Computed values

r2SCAN, harmonic gives LaNb₂Al₄ (I4/mmm, No. 139) a ratio of the lowest phonon gap's upper edge to its lower (1 if there is no gap) by r2SCAN of 1.11, a zero-point energy by r2SCAN of 37.7 meV per atom and a vibrational entropy at 298 K by r2SCAN of 202.3 J/(mol K).

DFT-PBEsol predicts that Al₄PAs₂Sb (I-4, No. 82) has a lowest optical phonon at the zone centre (negative if imaginary) of 87.47 cm⁻¹, a mean linear thermal expansion coefficient at 300 K of 3.349 10⁻⁶/K, a mean Grüneisen parameter at 300 K of 0.456, a heat capacity at constant pressure at 300 K of 176.00 J/(mol K) and an entropy at 298.15 K of 220.00 J/(mol K).

r2SCAN+U predicts that PdCr₂O₆ (Pnnm, No. 58) has an isochoric heat capacity (50 K) of 9.9 J/(mol K), an isochoric heat capacity (100 K) of 42.3 J/(mol K), an isochoric heat capacity (200 K) of 114.3 J/(mol K), an isochoric heat capacity (298 K) of 158.4 J/(mol K), an isochoric heat capacity (600 K) of 204.3 J/(mol K) and an isochoric heat capacity (1000 K) of 216.9 J/(mol K).

DFT-r2SCAN gives Ca₂CuPdN₂ (Pmmm, No. 47) an energy above hull of 32 meV/atom, a cohesive energy of 4.26 eV/atom, a states at Fermi level of 0.33 per eV per atom, an unenhanced Sommerfeld coefficient of 4.68 mJ/(mol K²) and a density of 4.85 g/cm³.